Simulation summary

Task: estimate the r2SCAN result for CaIn5Al in P4/mmm, tetragonal.
Answer: number of electrons in occupied 5s states per In atom 1.3, In 5s-band center vs. EF (occupied states) -5.02 eV, number of electrons in occupied 5p states per In atom 2.0, In 5p-band center vs. EF (occupied states) -3.08 eV, number of electrons in occupied 3p states per Al atom 2.2 and Al 3p-band center vs. EF (occupied states) -4.18 eV

Task: estimate the HSE06 + SOC result for ZnSb2 in P21/c, monoclinic.
Answer: intrinsic charge-carrier density (ni, 600 K) 1.3e+16 cm^-3 and intrinsic charge-carrier density (ni, 900 K) 4.3e+17 cm^-3

Task: estimate the r2SCAN result for the (010) surface plane of Li3AuS2 in Ibam, orthorhombic.
Answer: γ_surf 0.6 J/m^2

Q: What does r²SCAN+U give for NiIr2O5 in C2/m, monoclinic?
A: The cell volume per atom is 12 Å3/atom.